First-principles data

D022 Al3Ti; DFT-r2SCAN; redness a* less yellowness b* -8.0